DFT results

## Bi2LaLi3 [P-3m1, #164]
r²SCAN results
calculated least direct gap: 1.01 eV
calculated band gap with spin-orbit coupling: 0.00 eV

## Ni3Ba4O9 [P321, #150]
r²SCAN+U results
remark: the magnetic order is undecided
largest atomic moment: 1.70 μB
magnetisation: 0.10 T
lead of parallel spins over the best other order: 0.0 meV per magnetic atom

## AgTi2 [I4/mmm, #139]
GAM results
remark: without LO-TO splitting
highest zone-center phonon frequency: 306 cm⁻¹

## CaPO3F·2H2O [P-1, #2]
r²SCAN+rVV10 results
bulk modulus: 46 GPa